Calculated properties

We ran r²SCAN+rVV10 on CrAc₆Ge₂S₁₄ [No. 1] and found that its net magnetic moment is 0.00 μB/formula unit.

When GeSi₁₁C₁₂ [No. 156] is calculated with r²SCAN+rVV10, the net magnetic moment is 0.00 μB/formula unit.

When LaO₂H [No. 4] is calculated with DFT-r2SCAN, the net magnetic moment is 0.00 μB/formula unit.

We ran optB88-vdW on NiMnSe₂ [No. 166] (remark: doubtful) and found that its net magnetic moment is 3.05 μB/formula unit.

We ran DFT-r2SCAN on BaCaO₄ [No. 127] and found that its net magnetic moment is 0.00 μB/formula unit.

When Ag₅B₂F₁₂ [No. 2] is calculated with DFT-r2SCAN, the net magnetic moment is 0.00 μB/formula unit.

When Cu3MoCl6 [P31m] is calculated with r²SCAN+rVV10, the net magnetic moment is 0.00 μB/formula unit.

We ran DFT-r2SCAN on Zr4Co2Cd2In3 [P2/m] and found that its net magnetic moment is 0.00 μB/formula unit.

We ran optB86b-vdW+U on CrCl₃ [No. 221] (remark: other calculations of this phase find no net moment) and found that its net magnetic moment is 2.98 μB/formula unit.

We ran DFT-r2SCAN on Y3SnSe2 [P-3m1] and found that its net magnetic moment is 0.00 μB/formula unit.

When Li7Mg2 [P-3m1] is calculated with DFT-r2SCAN, the net magnetic moment is 0.00 μB/formula unit.

When InNi₂MnN [No. 123] is calculated with DFT-PBEsol (remark: doubtful; other calculations of this phase find no net moment), the net magnetic moment is 2.01 μB/formula unit.

We ran DFT-r2SCAN on Mg₂Gd₂O₅ [No. 11] and found that its net magnetic moment is 0.00 μB/formula unit.

When ZnNi₄ [No. 87] is calculated with optPBE-vdW, the net magnetic moment is 1.17 μB/formula unit.

We ran r²SCAN+U on RuFeMnO₆ [No. 31] and found that its net magnetic moment is 0.00 μB/formula unit.

When PdPt₂Co [No. 166] is calculated with DFT-r2SCAN, the net magnetic moment is 3.11 μB/formula unit.